First-principles data

DFT-r2SCAN gives Sr3MgPdO6 in R-3c a formation energy of -2.45 eV atom⁻¹.
PET-OMAD-S (machine-learned potential) gives rhombohedral AlGa3InAs5 in R3m a formation energy of -0.29 eV atom⁻¹.
DFT-r2SCAN predicts that orthorhombic RuY2B10 in Pbam has a formation energy of -0.55 eV atom⁻¹.
DFT-r2SCAN predicts that tetragonal Pt8Ti in I4/mmm has a formation energy of -0.49 eV atom⁻¹.
DFT-HSE06 gives monoclinic MnCaTe2O8 in C2/m a formation energy of -1.31 eV atom⁻¹.
DFT-PBEsol predicts that L12 PtFe3 in Pm-3m has a formation energy of -0.01 eV atom⁻¹.
DFT-r2SCAN predicts that monoclinic Eu5O10Se2I3 in C2/m has a formation energy of -2.23 eV atom⁻¹.
SCAN predicts that trigonal Sn3TiSSe7 in P3m1 (remark: doubtful: it includes the strain energy of another functional's geometry) has a formation energy of -0.57 eV atom⁻¹.
DFT-r2SCAN gives orthorhombic LiO2 in Immm a formation energy of -0.91 eV atom⁻¹.
DFT-r2SCAN predicts that monoclinic Cu3Ni4Mn in P2/c has a formation energy of -0.01 eV atom⁻¹.
DFT-r2SCAN gives trigonal AlMn8Zr2Hf in P3m1 a formation energy of -0.16 eV atom⁻¹.
DFT-PBEsol predicts that triclinic TaBiO4 has a formation energy of -2.29 eV atom⁻¹.